First-principles data

Compound	System	Method	Remark	Result
Si₀.₃₃₃₃O₀.₆₆₆₇ glass	N replacing O (N(O))	HSE06	this method missed its lab check; a learned potential made the glass; HSE06 spreads holes too much in silica	σ of the vertical level E − E_V over sites, q = +1 → 0 1.75 eV; σ of the vertical level E − E_V over sites, q = 0 → -1 0.18 eV; σ of the vertical level E − E_V over sites, q = -1 → 0 0.09 eV
Al₀.₄O₀.₆ glass	Ir replacing Al (Ir(Al))	HSE06	this method missed its lab check; a learned potential made the glass	σ of the vertical level E − E_V over sites, q = +2 → +1 0.56 eV; σ of the vertical level E − E_V over sites, q = +1 → 0 0.27 eV; σ of the vertical level E − E_V over sites, q = 0 → +1 0.24 eV; σ of the vertical level E − E_V over sites, q = -1 → 0 0.16 eV; σ of the vertical level E − E_V over sites, q = -2 → -1 0.33 eV
Al₀.₂₅Hf₀.₁₂₅O₀.₆₂₅ glass	I replacing O (I(O))	HSE06	this method missed its lab check; a learned potential made the glass; only 3 of 6 sites gave a value	σ of the vertical level E − E_V over sites, q = 0 → +1 0.35 eV